Simulation summary

Calculations on rhombohedral ordered Ba2BiCd0.5Zn0.5O6 (No. 166) with r²SCAN+rVV10 yield an atomic volume of 14.6 Å^3/atom.
With r²SCAN+rVV10, we obtain for a-Nb-Ga-O (cation ratio Nb:Ga = 55:45) (remark: a learned potential made the glass) a gravimetric density of 4.290 g/cc, a Young's modulus of 67.234 GPa, a mean cation coordination number of 5.031, an average bond distance of 1.923 Å and a formation energy E_f of -2.510 eV/atom.
Calculations on hole transport in trigonal Na14Cd2O9 (No. 147) with r²SCAN+SOC (remark: The holes are so heavy that they may hop rather than move in bands, which the calculation assumes) yield a Seebeck coefficient α for a doping density of 1e+18/cm³ at 300 K of 846 μV/K, a Seebeck coefficient α for a doping density of 1e+19/cm³ at 300 K of 647 μV/K, a Seebeck coefficient α for a doping density of 1e+20/cm³ at 300 K of 449 μV/K and a Seebeck coefficient α for a doping density of 1e+21/cm³ at 300 K of 252 μV/K.
With mBEEF, we obtain for the point defect He_i^0 in tetragonal aluminium antimonide (No. 136) (32-atom simulation cell, Al-rich chemical potentials) (remark: doubtful: it includes the strain energy of another functional's geometry) an energy of formation of 0.41 eV.